Computed values

At the DFT (r2SCAN) level, Y$_2$Pt$_2$In (space group P4/mbm, No. 127) shows a volume of the conventional unit cell (10 atoms) of 219.7 Å³. According to PET-MAD-S 1.6 (machine-learned potential), Zr$_5$As$_4$ (space group P6$_3$/mcm, No. 193) has a volume of the conventional unit cell (Z = 2) of 341.6 Å³. At the DFT-PBEsol level, cubic GeTe (space group Fm-3m) shows a volume of the conventional unit cell (Z = 4) of 205.7 Å³. At the OFR2 level, MgVN$_2$ (space group P6$_3$/mmc, No. 194) shows a volume of the conventional unit cell of 72.30 Å³ and a number of formula units Z of 2. According to DFT (r2SCAN), TaMnSi (space group Amm2) has a volume of the conventional unit cell of 252.7 Å³ and a number of formula units Z of 6. At the PET-OMAD-S+D3(BJ) (machine-learned potential) level, Sc3InN4 (space group C2/m) shows a volume of the conventional unit cell of 179.4 Å³ and a number of formula units Z of 2. At the DFT-PBEsol level, CsNaMg$_2$Sb$_2$ (space group P4mm, No. 99) shows a volume of the conventional unit cell of 200.5 Å³ and a number of atoms in the cell of 6. At the PET-OMat-S (machine-learned potential) level, ScHf$_4$Zn$_5$ (space group P4/mmm, No. 123) shows a volume of the conventional unit cell (10 atoms) of 181.3 Å³. According to DFT-PBEsol, MgZn$_4$S$_5$ (space group R3m, No. 160) has a volume of the conventional unit cell (hexagonal axes) of 595.2 Å³, a number of formula units Z of 3 and a volume per atom of 19.84 Å³. According to DFT (r2SCAN), HfW$_2$C$_2$ (space group R$\bar{3}$m, No. 166) has a volume of the conventional unit cell (hexagonal axes, 15 atoms) of 185.0 Å³. According to vdW-DF3-opt2, CsYHgSe3 (space group Cmcm) has a volume of the conventional unit cell (24 atoms) of 735.1 Å³. According to rVV10, TiNbN$_2$ (space group P4/mmm, No. 123) has a volume of the conventional unit cell (Z = 1) of 41.95 Å³ and a volume per atom of 10.49 Å³. At the r2SCAN+rVV10 level, SrI$_2$ (space group Pnma, No. 62) shows a volume of the conventional unit cell (Z = 4) of 458.0 Å³. At the DFT (r2SCAN) level, Cu$_5$HgSn$_2$Te$_4$Se$_4$ (space group P$\bar{4}$2m, No. 111) shows a volume of the conventional unit cell (16 atoms) of 418.9 Å³ and a volume per atom of 26.18 Å³. According to DFT (LDA), SrPt$_2$ (space group Fd$\bar{3}$m, No. 227) has a volume of the conventional unit cell of 454.4 Å³ and a number of atoms in the cell of 24. According to r2SCAN+rVV10, CsLi$_4$Pb$_2$Cl$_{13}$ (space group P$\bar{1}$, No. 2) has a volume of the conventional unit cell of 484.0 Å³ and a number of formula units Z of 1.